Simulation summary

## tetragonal Y2ZnIn (No. 123)
MACE-MPA-0 (machine-learned potential) results
unit cell volume (Z = 1): 99.54 Å³

## Ga2TeSe (P63mc)
DFT-LDA results
unit cell volume: 209.7 Å³
number of formula units Z: 2
volume per atom: 26.21 Å³